Calculated properties

C12H20 (P-1) / r²SCAN+rVV10 and r²SCAN / Fröhlich α (electrons): 0.094 / electron polaron binding energy E$_p$: 8.0 meV / effective mass of the electron polaron: 0.86 m0 / Frohlich coupling strength for holes: 0.187 / effective longitudinal optical phonon frequency: 90 meV
6H-Ba$_3$ZnSb$_2$O$_9$ / r²SCAN / Fröhlich α (electrons): 2.00 / electron polaron binding energy E$_p$: 100 meV / effective mass of the electron polaron: 0.48 m0 / effective longitudinal optical phonon frequency: 49 meV
rhombohedral SrGa$_2$Sb$_2$O$_7$ (#155) / r²SCAN / Fröhlich α (electrons): 5.73 / Frohlich coupling strength for holes: 6.72 / effective longitudinal optical phonon frequency: 30 meV
zinc-blende beryllium polonide / r²SCAN / Fröhlich α (electrons): 0.163 / electron polaron binding energy E$_p$: 9.3 meV / effective mass of the electron polaron: 0.37 m0 / Frohlich coupling strength for holes: 0.162 / hole polaron binding energy: 9.3 meV / polaron effective mass m$_p$* (holes): 0.40 m0
O3-sodium cobalt oxide (#166) / r²SCAN+U / Fröhlich α (electrons): 1.30 / electron polaron binding energy E$_p$: 93 meV / effective mass of the electron polaron: 1.6 m0 / Frohlich coupling strength for holes: 2.07 / hole polaron binding energy: 150 meV / polaron effective mass m$_p$* (holes): 4.9 m0
monoclinic CaBiCuS$_3$ (#11) / r²SCAN / Fröhlich α (electrons): 1.74 / electron polaron binding energy E$_p$: 57 meV / effective mass of the electron polaron: 0.91 m0 / Frohlich coupling strength for holes: 3.58 / hole polaron binding energy: 122 meV / effective longitudinal optical phonon frequency: 32 meV
monoclinic Hg$_3$ZrS$_2$Cl$_6$ (#14) / r²SCAN+rVV10 and r²SCAN / Fröhlich α (electrons): 4.19 / electron polaron binding energy E$_p$: 92 meV / effective mass of the electron polaron: 3.2 m0 / Frohlich coupling strength for holes: 6.03 / effective longitudinal optical phonon frequency: 21 meV
trigonal ordered AgIn$_{0.5}$Al$_{0.5}$O$_2$ (#164) / r²SCAN / Fröhlich α (electrons): 0.844 / electron polaron binding energy E$_p$: 54 meV / effective mass of the electron polaron: 0.45 m0 / effective longitudinal optical phonon frequency: 64 meV
tetragonal NaPrO$_2$ (#141) / r²SCAN / Fröhlich α (electrons): 2.15 / electron polaron binding energy E$_p$: 130 meV / effective mass of the electron polaron: 0.63 m0 / Frohlich coupling strength for holes: 5.16 / effective longitudinal optical phonon frequency: 58 meV
monoclinic CaGe$_2$O$_5$ / r²SCAN / Fröhlich α (electrons): 1.66 / electron polaron binding energy E$_p$: 119 meV / effective mass of the electron polaron: 0.49 m0 / Frohlich coupling strength for holes: 4.96 / hole polaron binding energy: 379 meV / effective longitudinal optical phonon frequency: 70 meV
orthorhombic ordered ZnSn$_{0.5}$Ge$_{0.5}$N$_2$ (#31) / r²SCAN / Fröhlich α (electrons): 0.341 / electron polaron binding energy E$_p$: 27 meV / effective mass of the electron polaron: 0.15 m0 / Frohlich coupling strength for holes: 0.969 / hole polaron binding energy: 77 meV
CdC7H2O6·3H2O (P1) / r²SCAN / Fröhlich α (electrons): 7.31 / Frohlich coupling strength for holes: 6.01 / effective longitudinal optical phonon frequency: 44 meV
monoclinic K$_2$Mo$_2$O$_5$(C$_2$O$_4$)$_2$·2H$_2$O (#14) / r²SCAN+U+rVV10 and r²SCAN+U / Fröhlich α (electrons): 16.7 / effective longitudinal optical phonon frequency: 47 meV
tetragonal silver gallium oxide (#122) / r²SCAN / Fröhlich α (electrons): 1.05 / electron polaron binding energy E$_p$: 43 meV / effective mass of the electron polaron: 0.26 m0 / effective longitudinal optical phonon frequency: 41 meV
rhombohedral Mg$_2$Pt$_3$O$_8$ (#166) / r²SCAN / Fröhlich α (electrons): 1.20 / electron polaron binding energy E$_p$: 76 meV / effective mass of the electron polaron: 1.1 m0 / Frohlich coupling strength for holes: 1.94 / hole polaron binding energy: 125 meV / polaron effective mass m$_p$* (holes): 3.4 m0
Ruddlesden–Popper Ba$_3$Sn$_2$O$_7$ / r²SCAN / Fröhlich α (electrons): 1.82 / electron polaron binding energy E$_p$: 103 meV / effective mass of the electron polaron: 0.53 m0 / effective longitudinal optical phonon frequency: 55 meV